{"formula": "K2Co(OH)6", "sg": "R-3", "xc": "r2SCAN+U", "MFA critical temperature Tc [K]": 1.3, "Curie–Weiss temperature [K]": -2.5, "magnon bandwidth [meV]": 0.97, "maximum magnon velocity v_max [km/s]": 0.60, "minimum magnon velocity v_min [km/s]": 0.06}
{"formula": "ZnGeTeO6", "sg": "P312", "case": "at 300 K", "xc": "DFT-r2SCAN", "lattice thermal conductivity κL in the a direction [W m-1 K-1]": 8.9, "lattice thermal conductivity along the b axis [W m-1 K-1]": 8.9, "lattice thermal conductivity along the c axis [W m-1 K-1]": 5.6}
{"formula": "DySc2Bi", "sg": "Cmcm", "xc": "DFT-r2SCAN", "E_f [eV atom⁻¹]": -0.6}
{"formula": "Y5Si2Sb", "sg": "I4/mcm", "xc": "DFT-r2SCAN", "net magnetization [T]": 0.11, "spin polarisation at the Fermi level [%]": 57}